Calculated properties

Ga3Ni2 [P-3m1]
functional: r2SCAN
imaginary dielectric function ε2 (interband only) at 3 eV: 13
imaginary dielectric function ε2 (interband only) at 5 eV: 12

FeIn31Se16Sn16 [P2]
functional: r²SCAN+rVV10
heat of formation: -0.26 eV atom⁻¹

LuO4Ru [P21/c]
functional: r2SCAN
remark: elastically unstable
density: 8.11 g cm⁻³

La2YGaC [P4/mmm]
functional: r2SCAN
plasma frequency: 1.64 eV
root mean square (RMS) electron velocity on the Fermi surface: 2.58 ×10⁵ m/s
λ × ρ0: 51.9 ×10⁻¹⁶ Ω m²
min. plasma freq.: 1.53 eV
largest intraband plasma frequency: 1.70 eV
electrical resistivity times electron mean free path (ρ·λ) for transport along the best axis: 50.4 ×10⁻¹⁶ Ω m²

Ga2O7Si2 [C2/c]
functional: r2SCAN
density: 4.204 g cm⁻³
energy relative to competing phases: 27 meV atom⁻¹
E_coh per atom: 5.71 eV atom⁻¹

Pt (111) [Fm-3m]/AgCd2GaS4 (100) [Pmn21]
functional: r²SCAN+rVV10 with HSE06 band edges
remark: this method failed a lab check: a barrier's change between two metals on one substrate
Schottky barrier Φn: 0.932 eV
Schottky barrier Φp: 1.29 eV

ClHg2P3 [C2/c]
functional: r2SCAN
electron DOS effective mass: 0.58 m_e
conduction band effective density of states Nc at room temperature: 1.1e+19 cm^-3
energy separation to the next conduction band: 0.77 eV
hole effective mass mh*: 0.62 m_e
valence-band density-of-states effective mass: 0.97 m_e
effective DOS Nv (T = 300 K): 2.4e+19 cm^-3

K2LiIrCl6 [I4/m]
functional: HSE12s
theoretical E_gap: 3.55 eV